MACE-MPA-0 (machine-learned potential) run on NbVRe2 (Fm-3m) finished: lowest Γ-point phonon frequency excluding acoustic modes (imaginary reported as negative) = 180.0 cm⁻¹
PBEsol run on rock-salt MgSe (Fm-3m, No. 225), uniaxial [111] strain of -2.25% finished: lowest Γ-point phonon frequency excluding acoustic modes (imaginary reported as negative) = 195.8 cm⁻¹, average lattice thermal conductivity at 300 K = 11.54 W/(m·K), κ_lat ⊥ c at 300 K = 11.22 W/(m·K), κL,c(300 K) = 12.18 W/(m·K), mean phonon thermal conductivity κph at 300 K, excluding phonon-isotope scattering = 11.91 W/(m·K)
r2SCAN+rVV10 run on S2Se4Sn2Zr (P3m1, No. 156) finished: lowest Γ-point phonon frequency excluding acoustic modes (imaginary reported as negative) = 19.59 cm⁻¹
MACE-MPA-0 (machine-learned potential) run on cesium yttrium thallium sulfide CsY2TlS4 (P-6m2, No. 187) finished: lowest Γ-point phonon frequency excluding acoustic modes (imaginary reported as negative) = 36.87 cm⁻¹
HSE06 run on GeH2Rb (C2, No. 5) finished: lowest Γ-point phonon frequency excluding acoustic modes (imaginary reported as negative) = 49.28 cm⁻¹
PBEsol run on Cu-Zn-Al compound Cu4ZnAl (C2/m, No. 12), biaxially strained by -0.75% in the (100) plane finished: lowest Γ-point phonon frequency excluding acoustic modes (imaginary reported as negative) = 126.4 cm⁻¹
N12 run on C5CrSi3Ti (P3m1, No. 156) finished: lowest Γ-point phonon frequency excluding acoustic modes (imaginary reported as negative) = 81.96 cm⁻¹
PBEsol run on ordered BeS0.5Se0.5 (I-42d, No. 122), uniaxial [100] strain of +1.6% finished: lowest Γ-point phonon frequency excluding acoustic modes (imaginary reported as negative) = 156.1 cm⁻¹, average lattice thermal conductivity at 300 K = 54.32 W/(m·K), κ_lat ⊥ c at 300 K = 53.21 W/(m·K), κL,c(300 K) = 56.53 W/(m·K), mean phonon thermal conductivity κph at 300 K, excluding phonon-isotope scattering = 69.20 W/(m·K)
HSE06 run on radium copper chloride RaCu2Cl6 (Immm, No. 71) (remark: doubtful: it relaxed to a cell whose proportions differ from the given one's by over 8%) finished: lowest Γ-point phonon frequency excluding acoustic modes (imaginary reported as negative) = 22.89 cm⁻¹
PBEsol run on Ta-Ru compound Ta5Ru (C2/m, No. 12) finished: lowest Γ-point phonon frequency excluding acoustic modes (imaginary reported as negative) = 119.8 cm⁻¹
MACE-MPA-0 (machine-learned potential) run on CsKIn2Pb2 (P4mm), +1.12% shear strain between [100] and [001] finished: lowest Γ-point phonon frequency excluding acoustic modes (imaginary reported as negative) = 36.66 cm⁻¹
PBEsol run on Pt-Cd compound PtCd2 (Cmcm, No. 63) finished: lowest Γ-point phonon frequency excluding acoustic modes (imaginary reported as negative) = 62.99 cm⁻¹, electron-phonon coupling parameter = 0.295, conduction-electron mean free path at 300 K = 14.76 nm
SevenNet-l3i5 (machine-learned potential) run on C5Si3Ta2 (P3m1, No. 156), uniaxial [0001] strain of -2.25% finished: lowest Γ-point phonon frequency excluding acoustic modes (imaginary reported as negative) = 49.17 cm⁻¹
HSE06 run on vanadium copper carbide V2Cu2C (R-3m, No. 166) finished: lowest Γ-point phonon frequency excluding acoustic modes (imaginary reported as negative) = 96.66 cm⁻¹
MACE-MPA-0 (machine-learned potential) run on titanium gallium nitride Ti6GaN (R-3, No. 148) finished: lowest Γ-point phonon frequency excluding acoustic modes (imaginary reported as negative) = 94.23 cm⁻¹
r2SCAN run on Pb2SSe2Sn (P-3m1, No. 164), biaxially strained by -1% in the (10-10) plane finished: lowest Γ-point phonon frequency excluding acoustic modes (imaginary reported as negative) = -28.03 cm⁻¹
PBEsol run on tin carbide SnC (P42/mnm, No. 136) finished: lowest Γ-point phonon frequency excluding acoustic modes (imaginary reported as negative) = 45.89 cm⁻¹
r2SCAN run on 2H-YCuO2 (P63/mmc) finished: lowest Γ-point phonon frequency excluding acoustic modes (imaginary reported as negative) = 38.56 cm⁻¹, average ε∞ = 4.637, isotropically averaged refractive index n(λ → ∞) = 2.153, birefringence (ne − no) = -0.156
PET-OMat-S (machine-learned potential) run on titanium ruthenium iron germanide TiRuFeGe (F-43m, No. 216), +3% [001] uniaxial strain, lateral dimensions fixed finished: lowest Γ-point phonon frequency excluding acoustic modes (imaginary reported as negative) = 195.6 cm⁻¹
SevenNet-0 (machine-learned potential) run on cesium technetium fluoride CsTcF6 (Fm-3m, No. 225) finished: lowest Γ-point phonon frequency excluding acoustic modes (imaginary reported as negative) = 26.46 cm⁻¹
PBEsol run on Cu2ZnTiS4 (I-42m) finished: lowest Γ-point phonon frequency excluding acoustic modes (imaginary reported as negative) = 69.77 cm⁻¹
CHGNet 0.3.0 (machine-learned potential) run on B4Ca2Co4NO (Cmmm, No. 65) finished: lowest Γ-point phonon frequency excluding acoustic modes (imaginary reported as negative) = -108.2 cm⁻¹
SevenNet-0 (machine-learned potential) run on In4S2SeTe3 (P1, No. 1) finished: lowest Γ-point phonon frequency excluding acoustic modes (imaginary reported as negative) = 33.54 cm⁻¹
BLYP+D3(BJ) run on CClF3 (Cmc21, No. 36), at a pressure of 2 GPa finished: lowest Γ-point phonon frequency excluding acoustic modes (imaginary reported as negative) = 35.53 cm⁻¹